Computed values

r2SCAN+SOC gives tetragonal Cs2Ga3 (I4/mmm) a valence spin splitting of 0.00 meV, a valence spin splitting coefficient α of 0.00 eV Å, a conduction spin splitting of 0.00 meV and a conduction spin splitting coefficient α of 0.00 eV Å. r2SCAN+SOC predicts that C10H9ClN4S (P-1) has a valence spin splitting of 0.00 meV, a valence spin splitting coefficient α of 0.00 eV Å, a conduction spin splitting of 0.00 meV and a conduction spin splitting coefficient α of 0.00 eV Å.